Zr4S5Se3 (Pm) by PBE+D3(BJ) → cell volume V 274.5 Å³, number of formula units Z 1, volume per atom 22.88 Å³
Nd2MnN2 (I4/mmm) by SCAN → cell volume 168.4 Å³, number of atoms in the cell 10
BiNi2Ba5 (I4/mcm, No. 140) by r2SCAN → unit cell volume (32 atoms) 1205 Å³
Ni2V3Nb (Fmm2, No. 42) by PBEsol → unit cell volume 315.1 Å³, number of formula units Z 4
HgCN2 (R-3m) by PET-OMAD-S (machine-learned potential) → volume of the unit cell (hexagonal axes, 12 atoms) 166.6 Å³, volume per atom 13.89 Å³
SnAu3Sb2 (I4/mmm, No. 139) by PBEsol → unit-cell volume (Z = 2) 271.8 Å³, volume per atom 22.65 Å³
Al7GaP8 (R3m, No. 160) by PET-MAD-S 1.6+D3(BJ) (machine-learned potential) → unit cell volume (hexagonal axes, 48 atoms) 969.2 Å³, volume per atom 20.19 Å³
C12H10Br2CdN2O4 (P-1, No. 2) by rVV10 → unit cell volume 360.5 Å³, number of formula units Z 1
MnPb2O6 (P42/mnm, No. 136) by r²SCAN+U → cell volume V 221.9 Å³, number of atoms in the cell 18
BiAlCl6 (R-3) by r²SCAN+rVV10 → unit cell volume (hexagonal axes) 574.3 Å³, number of atoms in the cell 24, volume per atom 23.93 Å³
NbCrO4 (Pmn21, No. 31) by PET-OMat-S (machine-learned potential) → volume of the unit cell (Z = 2) 151.5 Å³
AlGaAsP (Cm, No. 8) by r²SCAN+D3(BJ) → unit cell volume 511.0 Å³, number of formula units Z 6, volume per atom 21.29 Å³